Zn4MnO5 (P3m1) by r2SCAN+U -> total spin moment per formula unit 0.00 μB
orthorhombic BaMn₃(PO₄)₃ (Imma) by r2SCAN+U -> total spin moment per formula unit 14.00 μB
MnCo2In3 (P4/mmm) by AM05 (remark: another spin order may be lower) -> total spin moment per formula unit 2.56 μB
RbMn3NbO9 (Pmn21) by r2SCAN (remark: another spin order may be lower) -> total spin moment per formula unit 9.00 μB
orthorhombic Hf₅Co₂Te₂ (Cmcm) by r2SCAN+rVV10 -> total spin moment per formula unit 0.00 μB
tetragonal ZnFe₅O₈ (I4̄m2) by r2SCAN+U -> total spin moment per formula unit 16.00 μB
rhombohedral BCAO (BaCo₂(AsO₄)₂) (R3̄) by r2SCAN+U (remark: the magnetic order is undecided) -> total spin moment per formula unit 6.00 μB
monoclinic TiMo₄Co (C2/m) by r2SCAN (remark: another spin order may be lower) -> total spin moment per formula unit 2.00 μB
GeO2 (I41/amd) by r2SCAN+rVV10 -> total spin moment per formula unit 0.00 μB
hexagonal titanium silicon carbide (Ti₃SiC₂) (P6₃/mmc) by PBE -> total spin moment per formula unit 0.00 μB
orthorhombic potassium ruthenate (K₂RuO₄) (Pnma) by r2SCAN -> total spin moment per formula unit 0.00 μB
orthorhombic BaY₂ZnO₅ (Pnma) by r2SCAN -> total spin moment per formula unit 0.00 μB